Calculated properties

At the r²SCAN level, Hf4Pd18Hg2C in I4mm, tetragonal (spin polarization neglected) shows a formation enthalpy of -0.58 eV/atom.

According to r2SCAN+rVV10, C9H9Cl2NO in P-1, triclinic has a formation enthalpy of -0.14 eV/atom.

At the r2SCAN+rVV10 level, ScHBr2 in P63/mmc, hexagonal shows a formation enthalpy of -1.53 eV/atom.

According to r²SCAN, Mg2Ag4In in P1, triclinic has a formation enthalpy of -0.08 eV/atom.

According to r²SCAN, Na2ZrGeO5 in P21/c has a formation enthalpy of -2.54 eV/atom.

According to N12, La4BiAsSb2 in P2/m, monoclinic has a formation enthalpy of -1.16 eV/atom.

According to r²SCAN, CeNiP2 in I-4m2 has a formation enthalpy of -1.17 eV/atom.

At the r2SCANh level, TiGeWO6 in Cc, monoclinic shows a formation enthalpy of -2.36 eV/atom.

According to r²SCAN, Y3IrO in Cmcm, orthorhombic has a formation enthalpy of -1.68 eV/atom.

At the vdW-DF2 level, K2ReH9 in P-62m shows a formation enthalpy of -0.28 eV/atom.

According to r²SCAN, Li6AgF12 in R-3, rhombohedral has a formation enthalpy of -2.20 eV/atom.

According to PET-OMAD-S (machine-learned potential), Tl2Te5 in I4/m, tetragonal has a formation enthalpy of -0.03 eV/atom.

According to vdW-DF3-opt2, K2PbBr4 in C2/m, monoclinic (remark: doubtful: it includes the strain energy of another functional's geometry) has a formation enthalpy of -1.62 eV/atom.

At the r²SCAN level, Pt3Cu5 in I-4m2, tetragonal shows a formation enthalpy of -0.16 eV/atom.

At the r²SCAN level, La2Rh2In in Immm, orthorhombic shows a formation enthalpy of -0.77 eV/atom.

At the r2SCAN+U level, K3V3O8 in P-3m1, trigonal shows a formation enthalpy of -2.45 eV/atom.